Computed values

Within revTPSS, tetragonal bismuth(III) oxybromide (remark: it relaxed far from the starting structure) is found to have a volume of the conventional unit cell of 153.2 Å³ and a number of atoms in the cell of 6.
NdNb2Al4 (I4/mmm) was studied in PET-OMat-S (machine-learned potential), where its conventional cell volume equals 268.2 Å³ and its number of atoms in the cell equals 14.
In3Pd2 (#164) was studied in rMS-RPBEl, where its cell volume equals 100.3 Å³ and its number of atoms in the cell equals 5.
Within DFT-PBEsol, VAg2LaO5 (#140) is found to have a unit cell volume of 512.6 Å³, a number of atoms in the cell of 36 and a volume per atom of 14.24 Å³.
Sr2Au2Bi (Cmmm) was studied in DFT-PBEsol, where its unit cell volume equals 273.4 Å³ and its number of formula units Z equals 2.
LaFeSi3 (I4mm) was studied in DFT-PBEsol, where its volume of the unit cell (Z = 2) equals 166.7 Å³.
Within DFT-r2SCAN, VSr5Sb4 (#36) is found to have a volume of the unit cell (40 atoms) of 1524 Å³.
Within DFT-r2SCAN, thortveitite-type dizinc pyrophosphate is found to have a unit cell volume (22 atoms) of 236.5 Å³.